Simulation summary

## Ca$_{8}$Ir$_{2}$Sr [C2/m]
r2SCAN results
shear modulus: 10.0 GPa
E: 25.6 GPa
Poisson's ratio: 0.29
density ρ: 3.45 g/cc
K: 17.6 GPa
universal anisotropy factor A$_{U}$: 3.4

## BeFe$_{2}$Ir [P4$_{2}$/mmc]
r2SCAN results
shear modulus: 85 GPa
E: 224 GPa

## Sr2ZnSb2 [Ibam]
r²SCAN+rVV10 results
shear modulus: 23.5 GPa
E: 59.2 GPa
Poisson's ratio: 0.26
density ρ: 5.11 g/cc
K: 41.5 GPa
universal anisotropy factor A$_{U}$: 0.19

## Sc$_{3}$Te [Cmcm]
r2SCAN results
shear modulus: 41 GPa
E: 102 GPa

## Sb$_{2}$Sc$_{7}$Te$_{2}$ [Imm2]
r2SCAN results
shear modulus: 34.7 GPa
E: 89.9 GPa
Poisson's ratio: 0.29
density ρ: 5.14 g/cc
K: 72.5 GPa
universal anisotropy factor A$_{U}$: 0.68

## I$_{4}$K$_{2}$O$_{20}$U$_{3}$ [P-1]
r2SCAN results
shear modulus: 18.1 GPa
E: 44.0 GPa
Poisson's ratio: 0.22
density ρ: 5.54 g/cc
K: 23.4 GPa
universal anisotropy factor A$_{U}$: 1.4

## Ga$_{2}$MnO$_{2}$Ru$_{3}$Zr$_{6}$ [Imm2]
r2SCAN results
shear modulus: 91 GPa
E: 233 GPa

## As$_{2}$GeLi$_{2}$MgMn$_{3}$ [Cmme]
r2SCAN results
shear modulus: 37 GPa
E: 89 GPa

## scheelite-type strontium chromate(VI)
r2SCAN results
shear modulus: 32.4 GPa
E: 85.3 GPa
Poisson's ratio: 0.32
density ρ: 4.08 g/cc
K: 77.2 GPa
universal anisotropy factor A$_{U}$: 0.78
expt.: SrCrO4 (monoclinic, P21/c): density = 3.895 g/cm³ (288 K)

## beta-NaFeO2-type cadmium germanium nitride
r2SCAN results
shear modulus: 76 GPa
E: 196 GPa

## zinc hydroxide fluoride (Zn(OH)F) [Pnma]
r2SCAN results
shear modulus: 33 GPa
E: 89 GPa

## huntite-type yttrium chromium borate
r²SCAN+U results
shear modulus: 75.3 GPa
E: 200 GPa
Poisson's ratio: 0.33
density ρ: 4.11 g/cc
K: 185 GPa
universal anisotropy factor A$_{U}$: 1.9